At the DFT-PBEsol level, orthorhombic Ca2BaAs2 (Cmc2_1, orthorhombic) shows a unit cell volume of 606.1 Å³ and a number of formula units Z of 4.
According to optB88-vdW, trigonal HfSSe (P3m1, trigonal) has a cell volume V (3 atoms) of 72.02 Å³.
According to DFT-r2SCAN, tetragonal Pd2NiFe (I4/mmm, tetragonal) has a unit-cell volume of 106.2 Å³ and a number of atoms in the cell of 8.
According to DFT-r2SCAN, tetragonal CeBaCs2O4 (I-4, tetragonal) has a conventional cell volume of 421.8 Å³, a number of atoms in the cell of 16 and a volume per atom of 26.36 Å³.
At the DFT (LDA) level, tetragonal Zn4CaS5 (I-4m2, tetragonal) shows a unit-cell volume (20 atoms) of 408.7 Å³ and a volume per atom of 20.43 Å³.
According to DFT (LDA), LuGaO3 (R32) has a volume of the unit cell (hexagonal axes, Z = 6) of 341.5 Å³ and a volume per atom of 11.38 Å³.
According to DFT-r2SCAN, monoclinic PdLaKO3 (C2/m, monoclinic) has a cell volume V (24 atoms) of 384.7 Å³.
According to SevenNet-0 (machine-learned potential), tetragonal AgCuO2 (I4_122, tetragonal) has a cell volume of 208.7 Å³ and a number of atoms in the cell of 16.
At the DFT-r2SCAN level, Ca4Nb2O9 (P-3m1) shows a volume of the conventional unit cell (15 atoms) of 211.7 Å³.
According to DFT-r2SCAN, Ca3Fe2O5 (Immm) has a cell volume V of 247.2 Å³ and a number of formula units Z of 2.
At the HSEsol level, MgCd15Zn16Te31S (Cm) shows a unit cell volume (Z = 2) of 3903 Å³ and a volume per atom of 30.49 Å³.
According to EAM (force field), monoclinic Ni4Pt (C2/m, monoclinic) has a cell volume V (10 atoms) of 113.3 Å³.